Task: estimate the DFT-r2SCAN result for La₃WO₆Cl₃ [P6₃/m, #176].
Answer: √⟨u²⟩ per Cartesian component for La at 0 K 0.034 angstrom, √⟨u²⟩ per Cartesian component for W at 0 K 0.026 angstrom, √⟨u²⟩ per Cartesian component for O at 0 K 0.055 angstrom and √⟨u²⟩ per Cartesian component for Cl at 0 K 0.054 angstrom